- ScInO3 (R3c, no. 161): DFT (LDA) volume of the unit cell (hexagonal axes) 356.6 Å³, number of atoms in the cell 30, volume per atom 11.89 Å³
- CsNa3Li12Si4O16 (I4/m, no. 87): DFT-r2SCAN volume of the unit cell 753.8 Å³, number of atoms in the cell 72
- K3GaP2 (C2/c): PET-OMat-S (machine-learned potential) volume of the unit cell 907.3 Å³, number of atoms in the cell 24
- WMoS2Se2 (P3m1): rev-vdW-DF2 volume of the unit cell 115.8 Å³, number of formula units Z 1
- TiRu3B (Pm-3m, no. 221): r²SCAN+rVV10 volume of the unit cell (5 atoms) 65.42 Å³
- RbAu3S2 (P-3m1, no. 164): PBEsol+D3(BJ) volume of the unit cell 144.3 Å³, number of formula units Z 1
- HgZn3Si21P3 (P-31m, no. 162): r²SCAN+rVV10 volume of the unit cell (Z = 2) 1182 Å³
- antifluorite Na2S (Fm-3m): rVV10 volume of the unit cell 276.2 Å³, number of atoms in the cell 12, volume per atom 23.02 Å³
- WP (P-6m2, no. 187): revPBE volume of the unit cell (Z = 1) 29.53 Å³
- Li4TeO5 (P-1, no. 2): DFT-HSE06 volume of the unit cell (20 atoms) 182.6 Å³
- Ca4PbTe5 (I4/mmm, no. 139): DFT-r2SCAN volume of the unit cell 661.3 Å³, number of formula units Z 2
- vulcanite CuTe (Pmmn, no. 59): DFT-r2SCAN volume of the unit cell (4 atoms) 96.60 Å³, volume per atom 24.15 Å³
- Ti3ZnGa2Al4 (Cmmm, no. 65): DFT-r2SCAN volume of the unit cell 306.2 Å³, number of formula units Z 2, volume per atom 15.31 Å³
- Ti2V3C4 (C2/m, no. 12): DFT-HSE06 volume of the unit cell (Z = 2) 180.7 Å³
- PbSnSe2 (P4/mmm, no. 123): TPSS volume of the unit cell 114.6 Å³, number of atoms in the cell 4
- Cu2ZnSiS4 (Ama2, no. 40): DFT-r2SCAN volume of the unit cell (32 atoms) 573.3 Å³
- La16Ni7MnIr8O48 (P-1, no. 2): r²SCAN+U volume of the unit cell (80 atoms) 997.6 Å³, volume per atom 12.47 Å³
- GaAl3N3P (Amm2, no. 38): DFT (LDA) volume of the unit cell (16 atoms) 199.5 Å³
- ZrSiC2 (P3m1, no. 156): DFT-PBEsol volume of the unit cell (4 atoms) 52.71 Å³
- cubic KNbO3: vdW-DF3-opt2 volume of the unit cell (5 atoms) 64.05 Å³, volume per atom 12.81 Å³
- ScAlSi2 (P-3m1, no. 164): SevenNet-l3i5 (machine-learned potential) volume of the unit cell 146.3 Å³, number of atoms in the cell 8
- In4PAs2Sb (Pmm2, no. 25): DFT-PBEsol volume of the unit cell 231.8 Å³, number of formula units Z 1
- CsPbBr2Cl (P4/mmm, no. 123): PET-OMAD-S (machine-learned potential) volume of the unit cell (Z = 1) 193.8 Å³, volume per atom 38.76 Å³
- Pb2Ge3 (C2/m, no. 12): PET-OMAD-S (machine-learned potential) volume of the unit cell (Z = 4) 590.5 Å³, volume per atom 29.53 Å³